DFT results

Formula	Symmetry	System	Theory	Remark	Formation energy [eV per atom]
In1 N4 Sc2 Y1	P4/mmm	-	PET-MAD-S 1.6 (machine-learned potential)	-	-1.5
Cu1 Li3 N2 Sr1	I4_1md	-	DFT (r2SCAN)	-	-0.5
Cu2HgSnTe1.5S2.5	I-42m	random alloy	r2SCAN+rVV10	-	-0.3
KNaBa2Br6	R3	-	PBEsol+D3(BJ)	doubtful: it includes the strain energy of another functional's geometry	-2.2